| Formula | Symmetry | Theory | Atomic volume [A^3/atom] |
|---|---|---|---|
| orthorhombic Y₂PtSe₄ | P2₁2₁2₁ | r²SCAN+rVV10 | 24.1 |